Task: estimate the GW (G₀W₀@HSE06) result for rutile (TiO₂).
Answer: theoretical band gap 3.58 eV
Experiment gives it a band gap of 3.1 eV (rutile, nominal reported gap).

Q: What does r2SCAN meta-GGA give for KMgBr2Cl in P21/m?
A: The rms displacement along one axis (Mg, 0 K) is 6.4 pm, the rms displacement along one axis (Mg, 300 K) is 13.7 pm, the rms displacement along one axis (Cl, 0 K) is 7.1 pm, the rms displacement along one axis (Cl, 300 K) is 18.0 pm, the rms displacement along one axis (K, 0 K) is 7.0 pm and the rms displacement along one axis (K, 300 K) is 17.3 pm.

Task: estimate the r2SCAN meta-GGA result for monoclinic LaTaP₂O₁₂S in Cc.
Answer: vibrational free energy (50 K) 90 meV/atom, vibrational free energy (100 K) 88 meV/atom, vibrational free energy (200 K) 78 meV/atom, vibrational free energy (298 K) 62 meV/atom, vibrational free energy (600 K) -19 meV/atom and vibrational free energy (1000 K) -178 meV/atom

Task: estimate the r2SCAN meta-GGA result for orthorhombic AuRu₅Y₆ in Immm.
Answer: elastic constant (C44) 41.9 GPa, elastic constant (C55) 63.2 GPa and elastic constant (C66) 40.5 GPa

Task: estimate the r2SCAN meta-GGA result for orthorhombic Sn₂RuSc₈ in Immm.
Answer: field gradient Vzz (Ru) -13.8 ×10²¹ V/m², field gradient's asymmetry (Ru) 0.29, quadrupole coupling size (Ru) 154 MHz, highest NQR line (Ru) 45.4 MHz, field gradient Vzz (Sn) -3.58 ×10²¹ V/m² and field gradient's asymmetry (Sn) 0.53

Task: estimate the HSE06 + SOC result for hexagonal WZnN₂ in P6₃mc.
Answer: undoped conductivity over relaxation time (300 K) 0.0021 ×10¹⁸ per Ω m s, undoped conductivity over relaxation time (600 K) 0.18 ×10¹⁸ per Ω m s and undoped conductivity over relaxation time (900 K) 1.0 ×10¹⁸ per Ω m s

Task: estimate the B3LYP result for perovskite YTiO3 in Pnma.
Answer: isotropic shear modulus 65.1 GPa, isotropic Young's modulus 173 GPa, isotropic Poisson's ratio 0.331, elastic constant C11 295 GPa, elastic constant C12 154 GPa and elastic constant C13 146 GPa

Task: estimate the HSE06 hybrid DFT result for CdTeBr6 in C2/m.
Answer: theoretical least direct gap 2.87 eV, theoretical band gap with spin-orbit coupling 2.47 eV and theoretical least direct gap with spin-orbit coupling 2.66 eV

Q: What does HSE06 hybrid DFT give for the (301̄) face of monoclinic Y₃PrS₆ in P2₁/m (top layer S, then 2 S, from the bulk band edges) (remark: 4f levels left out)?
A: The surface ionization energy is 6.68 eV.

Task: estimate the r2SCAN+rVV10 result for triclinic C₉H₁₁Cu₂N₁₅ in P1̄.
Answer: elastic constant (C44) 10.0 GPa, elastic constant (C55) 8.3 GPa, elastic constant (C66) 7.4 GPa, elastic constant (C14) 1.2 GPa, elastic constant (C15) -13.2 GPa and elastic constant (C16) -3.2 GPa

Task: estimate the r2SCAN + SOC result for holes in Li2CeN2 in P-3m1 (remark: The undoped crystal's own electrons and holes change the coefficient by 10 μV/K or more up to 10¹⁸ per cm³ at 900 K, and the second set's often at heavier doping and lower temperature too. Those values hang on the gap, and on giving electrons and holes the same relaxation time. r2SCAN usually makes a gap too narrow. HSE06 gives these bands a gap of 2.68 eV).
Answer: highest power factor over relaxation time (300 K) 13 ×10¹⁰ W/(m K² s), highest power factor over relaxation time (600 K) 45 ×10¹⁰ W/(m K² s) and highest power factor over relaxation time (900 K) 68 ×10¹⁰ W/(m K² s)

Task: estimate the MACE-MPA-0 (machine-learned potential) result for monoclinic PdNi₃Te₈ in C2/m.
Answer: shear modulus (Hill average) 19.78 GPa, Young's modulus (Hill average) 51.57 GPa, Poisson's ratio (Hill average) 0.304, longitudinal speed of sound in a polycrystal 3.056 km/s, transverse speed of sound in a polycrystal 1.623 km/s and elastic Debye temperature 187.1 K

Task: estimate the r2SCAN+rVV10 result for rhombohedral AmFr₈O₆ in R3̄.
Answer: field gradient Vzz (O) 2.60 ×10²¹ V/m², field gradient's asymmetry (O) 0.27, quadrupole coupling size (O) 1.61 MHz and highest NQR line (O) 0.476 MHz

Task: estimate the r2SCAN meta-GGA result for orthorhombic Ga₃Ni₂Sr in Cmcm.
Answer: electrons per atom (filled shells, Ni 3d) 8.9, band centre from the Fermi level (filled shells, Ni 3d) -2.02 eV, electrons per atom (filled shells, Ga 4s) 1.2, band centre from the Fermi level (filled shells, Ga 4s) -6.86 eV, electrons per atom (filled shells, Ga 4p) 2.5 and band centre from the Fermi level (filled shells, Ga 4p) -3.24 eV

Task: estimate the r2SCAN+rVV10 and r2SCAN result for triclinic Ag₂BaGeSeS₃ in P1.
Answer: hole Frohlich coupling 1.27, hole polaron binding 28 meV, hole polaron mass 0.56 m_e and mean longitudinal polar phonon 22 meV

Q: What does DFT (PBEsol) give for orthorhombic PdAu in Pmma (cell parameters taken from AuAg)?
A: The electron-phonon coupling constant λ is 0.197 and the electrons' mean free path at 300 K is 18.91 nm.